DFT results

r²SCAN run on Ce3Ir2B2N3 in I4/mmm, no. 139 finished: E_f = -1.34 eV atom⁻¹
r2SCAN+rVV10 run on C24H32N10O10Zn in P-1, no. 2 finished: E_f = -0.39 eV atom⁻¹
r²SCAN run on lanthanum zirconium iridium germanide (La2ZrIr4Ge3) in P-4m2, no. 115 finished: E_f = -0.92 eV atom⁻¹
r²SCAN run on Sc2Ni2Zn intermetallic in C2/c, no. 15 finished: E_f = -0.47 eV atom⁻¹
r²SCAN run on Ag3CuS2 in I41/a finished: E_f = -0.15 eV atom⁻¹
r²SCAN run on VFeRuAl in F-43m finished: E_f = -0.47 eV atom⁻¹
r²SCAN run on Sc3Zr4MoN8 in I4/mmm finished: E_f = -1.87 eV atom⁻¹
PET-MAD-S 1.6 (machine-learned potential) run on Y2PdAu3Zn10 intermetallic in Cm, no. 8 finished: E_f = -0.40 eV atom⁻¹
r²SCAN run on TlSe-type In0.5Ga0.5Te finished: E_f = -0.36 eV atom⁻¹
r²SCAN run on Bi2TeS2 in Pnma, no. 62 finished: E_f = -0.34 eV atom⁻¹
r²SCAN run on YTi2Ga4 intermetallic in I4/mmm, no. 139 finished: E_f = -0.61 eV atom⁻¹
r²SCAN run on Zn3STeSe in Cc finished: E_f = -0.77 eV atom⁻¹